| Compound | Symmetry | Theory | Result |
|---|---|---|---|
| Co$_3$Te$_4$V | P$\bar{4}$3m, no. 215 | r2SCAN meta-GGA | cell volume V (8 atoms) 177.2 Å³ |
| zinc metagermanate | Aem2, no. 39 | r2SCAN meta-GGA | cell volume V (Z = 4) 298.4 Å³; volume per atom 14.92 Å³ |
| B2 nickel monoaluminide | Pm$\bar{3}$m, no. 221 | DFT-LDA | cell volume V 22.48 Å³; number of formula units Z 1; volume per atom 11.24 Å³ |
| AsCu$_3$Se$_4$ | Pmm2, no. 25 | r2SCAN meta-GGA | cell volume V 173.1 Å³; number of formula units Z 1; volume per atom 21.64 Å³ |
| B$_2$HfTa | P4/mmm, no. 123 | DFT (PBEsol) | cell volume V 50.69 Å³; number of formula units Z 1 |
| AlGaSe$_3$ | Cc, no. 9 | r²SCAN+rVV10 | cell volume V 495.4 Å³; number of atoms in the cell 20 |
| Bi$_2$Pt$_5$Sc | I4/mmm, no. 139 | r2SCAN meta-GGA | cell volume V (Z = 2) 340.0 Å³ |
| InN$_3$Y$_2$ | I4/mmm, no. 139 | PET-OMat-S (machine-learned potential) | cell volume V (12 atoms) 171.2 Å³ |
| Pt$_4$Ru$_2$Sc$_3$Zr$_3$ | I4/mmm, no. 139 | HSE06 hybrid DFT | cell volume V (Z = 2) 424.6 Å³ |
| half-Heusler lithium zinc phosphide | - | DFT (PBE) | cell volume V 189.8 Å³; number of atoms in the cell 12 |
| iron monoboride | P$\bar{6}$m2, no. 187 | optB88-vdW | cell volume V (2 atoms) 16.61 Å³; volume per atom 8.306 Å³ |
| rock-salt barium monosulfide | Fm$\bar{3}$m, no. 225 | r2SCAN meta-GGA | cell volume V 265.3 Å³; number of formula units Z 4 |